Computed values

Q: What does PBEsol give for Ba2O9PbZr3 (C2) (+1.2% (100) biaxial strain) (remark: doubtful)?
A: The hole effective mass mh* harmonically averaged over directions is 1.435 mₑ.

Task: estimate the r2SCAN+U result for Fe3O4 (Cmcm).
Answer: nearest-neighbour Fe–O distance 1.95 Å

Task: estimate the r2SCAN result for Ga5MnSc3 (Amm2).
Answer: mean Sc Bader volume 12.1 Å3, mean Mn Bader volume 15.6 Å3 and mean Ga Bader volume 21.4 Å3

Task: estimate the r2SCAN+rVV10 shifted to the HSE06 gap result for C11H12F2N4O3 (P2_1).
Answer: direct-transition absorption onset at α = 1 × 10⁴ cm⁻¹ 4.40 eV, calculated absorption threshold measured from the band-gap energy 0.08 eV, direct-transition absorption onset at α = 10 × 10⁴ cm⁻¹ 4.52 eV, optical absorption coefficient for vertical transitions at a wavelength of 589 nm 0.00 per μm and maximum theoretical PV efficiency for a 0.5-micrometer-thick absorber (direct absorption only) 0.0 %

Q: What does r2SCAN give for MoVW2 (P4/mmm)?
A: The nearest-neighbour V–W distance is 2.70 Å and the nearest-neighbour W–Mo distance is 2.70 Å.

Q: What does r2SCAN give for Ca4O9V2 (P-3c1)?
A: The high-frequency dielectric constant is 4.39, the RI is 2.10, the optical birefringence is 0.002, the normal-incidence reflectance below the band gap is 0.125, the electronic polarizability is 23.7 Å³ per formula unit and the frequency of the highest polar LO mode is 775 cm⁻¹.

Task: estimate the r2SCAN result for Ag3F7Mg2 (I4/mmm).
Answer: bulk modulus B 85 GPa

Task: estimate the r2SCAN result for GaHf3N2 (P6_3/mmc).
Answer: N(EF) with SOC 0.36 per eV per atom